At the r2SCAN meta-GGA level, TiNiCu in I4mm (remark: metallic, and in good metals electrons carry most of the heat) shows a Pugh's ductility index (B/G) of 2.61, a longitudinal wave velocity of 5.95 km s⁻¹, a sound velocity vT (shear mode) of 3.00 km s⁻¹, an average sound velocity of 3.36 km s⁻¹, a Debye temperature TD of 430 K and a minimum lattice thermal conductivity of 1.2 W/m·K.

According to DFT (PBEsol), orthorhombic Na2PdS2 in Immm (remark: doubtful) has a mean electronic dielectric constant ε∞ of 7.141 and a long-wavelength index of refraction (isotropic average) of 2.672.

At the r²SCAN+U shifted to the HSE06 gap level, Ac3Al2VO9 in P-3m1 shows a refractive index at 589 nm (E ⊥ c) of 2.05 and a c-axis refractive index at 589 nm of 2.04.

According to r2SCAN meta-GGA, tetragonal CaMg2Au4 in I4/mmm has an electrical resistivity at 300 K of 11.0 uOhm cm.

According to r²SCAN+U, tetragonal FeScTeO6 in P4_2nm (for T = 600 K) has a frequency below which phonons contribute 50% of κL in 100 nm grains of 104 1/cm and a frequency below which phonons contribute 90% of κL in 100 nm grains of 261 1/cm.

At the r2SCAN meta-GGA level, Li2NbO3 in Immm (remark: has imaginary modes; may be too low, without LO-TO splitting) shows a max. phonon frequency of 702 1/cm.

At the r2SCAN meta-GGA level, Ti2Rh in I4/mmm shows a ρλ along the worst axis of 21.9 ×10⁻¹⁶ Ω m².

At the r²SCAN+D3(BJ) level, monoclinic C2H8FN4O4P in Cc (-1.6% axial strain in the [001] direction) (remark: doubtful) shows an effective mass of electrons of 3.36 m0.

At the r2SCAN meta-GGA level, monoclinic Pd8SbAs2 in C2/m shows a V/N of 15.9 Å3/atom.

According to r²SCAN+SOC, orthorhombic TiSnS3 in Pnma (remark: The undoped crystal's own electrons and holes change the coefficient by 10 μV/K or more up to 10¹⁹ per cm³ at 600 K and up to 10²⁰ at 900 K, and the second set's often at heavier doping and lower temperature too. Those values hang on the gap, and on giving electrons and holes the same relaxation time. r2SCAN usually makes a gap too narrow. HSE06 gives these bands a gap of 0.82 eV) has a 300 K intrinsic carrier concentration of 2.9e+16 per cm³, a 600 K intrinsic carrier concentration of 3.7e+18 per cm³ and a 900 K intrinsic carrier concentration of 2.5e+19 per cm³.

At the r2SCAN meta-GGA level, rhombohedral Zn6GaAl12 in R-3 shows a principal component of the electric field gradient at the zinc site of 0.60 ×10²¹ V/m², an asymmetry parameter η of the Zn EFG tensor of 0.78, a Zn quadrupolar coupling magnitude of 1.77 MHz, a max. NQR freq. (Zn) of 0.486 MHz, a principal component of the electric field gradient at the gallium site of -1.21 ×10²¹ V/m² and an asymmetry parameter η of the Ga EFG tensor of 0.00.

According to HSE06+SOC, holes in orthorhombic BiMgO3 in Pnma has a 300 K Seebeck coefficient when doped to 1e+18 carriers per cubic centimeter of 7 uV/K, a 300 K Seebeck coefficient when doped to 1e+19 carriers per cubic centimeter of 9 uV/K, a 300 K Seebeck coefficient when doped to 1e+20 carriers per cubic centimeter of 21 uV/K and a 300 K Seebeck coefficient when doped to 1e+21 carriers per cubic centimeter of 48 uV/K.

According to DFT (PBEsol), rhombohedral RbRhTe2 in R-3m has a calculated band gap of 0.48 eV.

At the r²SCAN+U+rVV10 shifted to the HSE06 gap level, orthorhombic Cs2GaTiI6 in Immm shows a refractive index na at 589 nm of 2.67, a refractive index along the b axis at 589 nm of 2.63 and a c-axis refractive index at 589 nm of 2.72.

At the r²SCAN with HSE06 band edges level, V_Ba in orthorhombic BaSr2O3 in Immm shows an emission linewidth at room temperature for electron capture by the -1 charge state of 0.50 eV.

According to r2SCAN meta-GGA, orthorhombic La3Au3Zn8 in Immm has an imaginary part of the interband dielectric function at 3 eV of 9.4 and an imaginary part of the interband dielectric function at 5 eV of 7.0.